Simulation summary

Task: estimate the DFT-r2SCAN result for K₅ScO₄ (Pmmn).
Answer: E_above_hull 14 meV/atom, cohesive energy 3.89 eV/atom and density 2.44 g/cm³

Q: What does r²SCAN+U+rVV10 give for CsTlWCl₆ (P312)?
A: The E_above_hull is 116 meV/atom and the density is 3.81 g/cm³.

Task: estimate the DFT-r2SCAN result for CdTcF₆ (R3̄).
Answer: E_above_hull 0.0 meV/atom, cohesive energy 4.06 eV/atom and density 4.67 g/cm³

Task: estimate the DFT-r2SCAN result for CeIrH4 (C2/c).
Answer: E_above_hull 9 meV/atom, cohesive energy 4.01 eV/atom, density 8.66 g/cm³ and DFT+SOC formation energy -0.593 eV/atom

Q: What does r²SCAN+rVV10 give for LiCe₅Te₈ (C2)?
A: The E_above_hull is 9 meV/atom, the cohesive energy is 4.77 eV/atom, the density is 6.58 g/cm³ and the DFT+SOC formation energy is -1.661 eV/atom.

Q: What does r²SCAN+U give for Ca5Cu2Ir2O12 (P1)?
A: The E_above_hull is 86 meV/atom, the density is 5.59 g/cm³ and the DFT+SOC formation energy is -2.049 eV/atom.

Task: estimate the r²SCAN+rVV10 result for Ge₂As₂Te₅ (P3̄m1).
Answer: E_above_hull 30 meV/atom, cohesive energy 2.98 eV/atom, density 6.31 g/cm³ and DFT+SOC formation energy 0.000 eV/atom
Experiment gives it a density of 6.3 g/cm³ (trigonal, X-ray density).

Q: What does DFT-r2SCAN give for Tl₂Cu₂US₄ (C2/m)?
A: The E_above_hull is 0.0 meV/atom, the cohesive energy is 4.17 eV/atom, the density is 7.30 g/cm³ and the DFT+SOC formation energy is -0.885 eV/atom.

Task: estimate the r²SCAN+rVV10 result for Sb(SeH)Se (Pnma).
Answer: E_above_hull 0.0 meV/atom, cohesive energy 2.83 eV/atom, density 5.09 g/cm³ and DFT+SOC formation energy -0.192 eV/atom

Q: What does r²SCAN+U+rVV10 give for RbCuCoCl₅ (P1)?
A: The E_above_hull is 51 meV/atom and the density is 3.22 g/cm³.

Q: What does DFT-r2SCAN give for Rb₂KPuF₆ (P2₁/c)?
A: The E_above_hull is 29 meV/atom, the cohesive energy is 4.50 eV/atom, the density is 4.54 g/cm³ and the DFT+SOC formation energy is -3.398 eV/atom.

Q: What does r²SCAN+rVV10 give for SrSb2S4 (Cc)?
A: The E_above_hull is 69 meV/atom, the cohesive energy is 3.73 eV/atom, the density is 4.27 g/cm³ and the DFT+SOC formation energy is -0.890 eV/atom.